First-principles data

KLaSiO4 (No. 62) / DFT-r2SCAN / volume of the conventional unit cell (Z = 4): 388.9 Å³
NaLaIn2Cl6 (No. 146) / DFT-PBEsol / volume of the conventional unit cell (hexagonal axes, 30 atoms): 925.1 Å³
chalcopyrite CdGeAs2 (I-42d) / HSE03 / volume of the conventional unit cell (16 atoms): 407.1 Å³
anatase-type tin dioxide / rigid-ion Morse (force field) / volume of the conventional unit cell (12 atoms): 158.7 Å³
Ni8OSe15 (Cm) / DFT-r2SCAN / volume of the conventional unit cell (Z = 2): 871.7 Å³
wurtzite zinc oxide / SevenNet-0+D3(BJ) (machine-learned potential) / volume of the conventional unit cell (4 atoms): 48.61 Å³
W2S3Se (No. 187) / PBE+D3(BJ) / volume of the conventional unit cell (12 atoms): 215.9 Å³
YPtCd2 (No. 63) / DFT-r2SCAN / volume of the conventional unit cell (16 atoms): 346.6 Å³
Ca3Pd6Sn2Pb (No. 12) / MACE-MPA-0 (machine-learned potential) / volume of the conventional unit cell (24 atoms): 512.5 Å³ / volume per atom: 21.36 Å³
HgZnSSe (No. 160) / Stillinger-Weber (force field) / volume of the conventional unit cell (hexagonal axes, 12 atoms): 285.2 Å³ / volume per atom: 23.77 Å³
NdRuAsO (No. 129) / DFT-HSE06 / volume of the conventional unit cell (8 atoms): 139.6 Å³ / volume per atom: 17.45 Å³
Li2HgSiS2Se2 (C2) / DFT-HSE06 / volume of the conventional unit cell (Z = 2): 361.4 Å³ / volume per atom: 22.58 Å³
Cd2SSe (No. 38) / rev-vdW-DF2 / volume of the conventional unit cell: 188.7 Å³ / number of atoms in the cell: 8 / volume per atom: 23.58 Å³
CNCl3 (No. 62) / r²SCAN+D4 / volume of the conventional unit cell: 486.4 Å³ / number of atoms in the cell: 20
YLaAl4 (F-43m) / DFT-PBEsol / volume of the conventional unit cell (24 atoms): 501.3 Å³
Hg3S2Se (No. 156) / DFT-PBEsol / volume of the conventional unit cell (6 atoms): 158.9 Å³
KBaSeI (No. 123) / DFT (LDA) / volume of the conventional unit cell (Z = 1): 145.4 Å³
MgAl2Se4 (P-3m1) / DFT-r2SCAN / volume of the conventional unit cell: 172.5 Å³ / number of formula units Z: 1
alpha-quartz-type GaAsO4 (P3121) / DFT-PBEsol / volume of the conventional unit cell: 248.9 Å³ / number of atoms in the cell: 18
Ta2V2CN3 (No. 42) / MACE-MPA-0 (machine-learned potential) / volume of the conventional unit cell: 321.8 Å³ / number of atoms in the cell: 32 / volume per atom: 10.06 Å³
ZrW4Mo5 (No. 123) / MACE-MPA-0 (machine-learned potential) / volume of the conventional unit cell (Z = 1): 163.7 Å³ / volume per atom: 16.37 Å³
Y3PS2 (No. 164) / DFT-HSE06 / volume of the conventional unit cell: 128.9 Å³ / number of atoms in the cell: 6 / volume per atom: 21.49 Å³
Y3Sc3InN7 (R3m) / PET-OMat-S (machine-learned potential) / volume of the conventional unit cell (hexagonal axes, 42 atoms): 549.9 Å³
Sc4AgGa2In (No. 166) / DFT-r2SCAN / volume of the conventional unit cell (hexagonal axes): 481.5 Å³ / number of atoms in the cell: 24
SbNO (No. 9) / MACE-MPA-0 (machine-learned potential) / volume of the conventional unit cell: 275.6 Å³ / number of formula units Z: 4
yttrium oxyselenide (Y2O2Se) (No. 139) / DFT-HSE06 / volume of the conventional unit cell (10 atoms): 175.6 Å³
Mn2Fe3V(PO4)6 (R3) / r²SCAN+U / volume of the conventional unit cell (hexagonal axes): 1322 Å³ / number of atoms in the cell: 108
lutetium oxide (Lu2O3) (No. 167) / r²SCAN+SOC / volume of the conventional unit cell (hexagonal axes, Z = 6): 407.1 Å³
α-germanium telluride / DFT-PBEsol / volume of the conventional unit cell (hexagonal axes): 155.9 Å³ / number of atoms in the cell: 6
Nd3Te4 (I-43d) / r²SCAN-L / volume of the conventional unit cell (28 atoms): 873.6 Å³
Rb4EuBr6 (R-3c) / r²SCAN+rVV10 / volume of the conventional unit cell (hexagonal axes, Z = 6): 2476 Å³
Hf2SiC (P63/mmc) / DFT (LDA) / volume of the conventional unit cell (8 atoms): 119.1 Å³ / volume per atom: 14.88 Å³